Simulation summary

Within HSE, the (11-20) surface of Na2O2 (space group P-62m) (ending in 2 Na over Na and 6 O, from the bulk band edges) is found to have a surface ionization energy of 3.48 eV.
Within r²SCAN, Sr2NpO2N2 (space group I4/mmm) is found to have an electrons per atom (filled shells, N 2p) of 3.9 and a band centre from the valence band top (filled shells, N 2p) of -2.51 eV.
Within PBE0, a Li_{Al}-Y_{Al} pair in w-aluminum nitride (remark: the host may rearrange around Li_Al–Y_Al(+1)) is found to have a transition level above valence band (+1/-1) of 1.50 eV.
trigonal Rb₃Hg₂ZnF₉ (space group P3̄m1) was studied in r2SCAN shifted to the HSE06 gap, where its onset of direct absorption at 1 per μm equals 5.11 eV, its theoretical onset above band gap equals 1.95 eV, its onset of direct absorption at 10 per μm equals 5.61 eV, its direct absorption at 589 nm equals 0.00 per μm and its efficiency of an ideal solar cell 0.5 μm thick by direct absorption equals 0.2 %.
rhombohedral ScInAl₂N₄ (space group R3m) (+1.5% biaxial strain parallel to (0001)) was studied in DFT-LDA, where its energy relative to the unstrained cell equals 7.174 meV/atom and its mean in-plane stress, positive in tension equals 7.894 GPa.
tetragonal TiCrAl₆ (space group P4/mmm) was studied in r²SCAN, where its interband ε2 (3 eV) equals 17 and its interband ε2 (5 eV) equals 16.
Within HSE, CaBi2ZrO6 (space group R3) is found to have a theoretical widest gap near the Fermi level of 4.417 eV and a theoretical gap between filled and empty levels of 4.417 eV.
monoclinic In₂BPAs₂ (space group Pm) was studied in PET-OMAD-S (machine-learned potential) (remark: without LO-TO splitting), where its highest zone-center phonon frequency equals 710 cm⁻¹.
Within r²SCAN, LiLuPdGe (space group F-43m) is found to have a formation energy of -0.75 eV per atom.
Within r2SCAN+D3(BJ), monoclinic TeSe₂ (space group C2/m) (-4.5% biaxial strain parallel to (100)) is found to have an energy relative to the unstrained cell of 37.04 meV/atom and a mean in-plane stress, positive in tension of -3.830 GPa.
the (101̄2) hexagonal NaGeP surface (space group P6₃mc) was studied in r2SCAN+rVV10 (remark: may be polar), where its surface energy equals 0.86 J/m².
Within r2SCAN+U, trigonal PbCuNiF₆ (space group P3̄1c) is found to have a hole mass (along c) of 14 m_e.